Computed values

D019 MoRh3 in P63/mmc by PET-OMat-S (machine-learned potential) → cell volume V (8 atoms) 114.1 Å³
W<sub>2</sub>LiNaN<sub>2</sub>F<sub>8</sub> in C2, monoclinic by r2SCAN → unit-cell volume (28 atoms) 383.3 Å³
ZnHg<sub>2</sub>CdTe<sub>4</sub> in Amm2, orthorhombic by Stillinger-Weber (force field) → unit-cell volume 517.7 Å³, number of formula units Z 2
Pt<sub>3</sub>LaP in P4mm, tetragonal by PBEsol → cell volume V (Z = 1) 89.56 Å³
GaInBa in P6<sub>3</sub>mc, hexagonal by r2SCAN → volume of the conventional unit cell 182.6 Å³, number of formula units Z 2, volume per atom 30.43 Å³
Ge<sub>3</sub>S<sub>2</sub>I<sub>2</sub> in C2/m, monoclinic by r2SCAN+rVV10 → cell volume V 388.2 Å³, number of atoms in the cell 14, volume per atom 27.73 Å³
chalcopyrite GaCuTe<sub>2</sub> by PET-OMAD-S (machine-learned potential) → unit cell volume 430.8 Å³, number of formula units Z 4, volume per atom 26.92 Å³
FeLi<sub>3</sub>O<sub>4</sub> in Pmn2<sub>1</sub>, orthorhombic by r2SCAN+U → volume of the unit cell 164.5 Å³, number of atoms in the cell 16
Ba6AuInN2 in Cm by r2SCAN → conventional cell volume 698.4 Å³, number of atoms in the cell 20
KHI2 in R-3m by r2SCAN+D3(BJ) → cell volume (hexagonal axes) 531.5 Å³, number of atoms in the cell 12
YZr4O3N3I4 in Pmm2 by r2SCAN+rVV10 → cell volume V 324.4 Å³, number of atoms in the cell 15, volume per atom 21.63 Å³
TiSi in Cmmm, orthorhombic by PBEsol → conventional cell volume (4 atoms) 56.85 Å³